Simulation summary

HSE06 hybrid DFT predicts that KMnVBr6 (C2/c) has a computed least direct gap of 2.34 eV.

HSE06 hybrid DFT predicts that Cd<sub>2</sub>At<sub>3</sub>Br (Pmm2) has a computed least direct gap of 2.00 eV, a computed band gap with spin-orbit coupling of 1.18 eV and a computed least direct gap with spin-orbit coupling of 1.18 eV.

GW (G0W0@r2SCAN) predicts that Sr<sub>2</sub>TaMoO<sub>6</sub> (I4/m) has a computed least direct gap of 2.12 eV, a computed band gap with spin-orbit coupling of 1.77 eV, a quasiparticle weight at valence top of 0.72 and a quasiparticle weight at conduction bottom of 0.76.

HSE06 hybrid DFT predicts that TlRuV<sub>2</sub>O<sub>8</sub> (C2/m) has a computed least direct gap of 1.95 eV.

r2SCAN+rVV10 gives RbHg<sub>2</sub>Cl<sub>5</sub> (P2<sub>1</sub>/m) a computed least direct gap of 2.89 eV and a computed band gap with spin-orbit coupling of 2.83 eV.

HSE06 hybrid DFT predicts that C<sub>6</sub>H<sub>6</sub>F<sub>4</sub>N<sub>2</sub>O<sub>3</sub> (P2<sub>1</sub>) has a computed least direct gap of 4.36 eV and a computed band gap with spin-orbit coupling of 4.36 eV.

HSE06 hybrid DFT gives Li<sub>2</sub>PbGeO<sub>4</sub> (Pmn2<sub>1</sub>) a computed least direct gap of 4.41 eV, a computed band gap with spin-orbit coupling of 4.06 eV and a computed least direct gap with spin-orbit coupling of 4.10 eV.

HSE06 hybrid DFT gives Pt<sub>6</sub>SbS<sub>11</sub> (P2/m) a computed least direct gap of 1.23 eV.